At the r2SCAN+rVV10 level, SrLuCuSe3 (Cmcm) shows a net moment of 0.00 μB per atom. At the r2SCAN level, TaLi₂SbO₆ (P2/c, No. 13) shows a net moment of 0.00 μB per atom. According to HSE06, hexagonal Mg₃BN₃ has a net moment of 0.00 μB per atom. At the r2SCAN level, HgMg₂ (Pnma, No. 62) shows a net moment of 0.00 μB per atom. According to r2SCAN+U, FeCrVO7 (P1) has a net moment of 0.00 μB per atom. At the r2SCAN level, CdRbBrCl₂ (Cmmm, No. 65) shows a net moment of 0.00 μB per atom. According to r2SCAN, V₂CaNaO₆ (C2/m, No. 12) (remark: the magnetic order is undecided) has a net moment of 0.10 μB per atom. According to r2SCAN, AlBe₃Pd₂Rh₂ (P4/mmm, No. 123) has a net moment of 0.00 μB per atom.